r2SCAN+rVV10 predicts that PuCl4 (Cmmm) has a formation energy from the elements of -2.1 eV per atom.

r2SCAN predicts that Sc2WO6 (P42/mnm) has a formation energy from the elements of -3.2 eV per atom.

PBEsol predicts that Cs2Cd2SPo2 (C2/m) has a formation energy from the elements of -0.7 eV per atom.

LDA gives Hg5ZnS2Te4 (P3m1) (remark: doubtful: it includes the strain energy of another functional's geometry) a formation energy from the elements of -0.2 eV per atom.

LDA predicts that Sb2SeTe2 (R3m) (remark: doubtful: it includes the strain energy of another functional's geometry) has a formation energy from the elements of -0.2 eV per atom.

PBEsol gives ordered Ge0.875Si0.125 (P-4m2) a formation energy from the elements of 0.0 eV per atom.

r2SCAN predicts that α-PdBi2 has a formation energy from the elements of -0.2 eV per atom.

r2SCAN gives ScWB4 (P2/m) a formation energy from the elements of -0.6 eV per atom.

r2SCAN predicts that Y2Ir3Ga9 (Cmcm) has a formation energy from the elements of -0.7 eV per atom.

r2SCAN gives LaAg2In2 (I4/mmm) a formation energy from the elements of -0.4 eV per atom.

r2SCAN+rVV10 gives Sn2SeS (R3m) a formation energy from the elements of -0.4 eV per atom.

SOGGA gives Ir7Cd (Fm-3m) a formation energy from the elements of 0.2 eV per atom.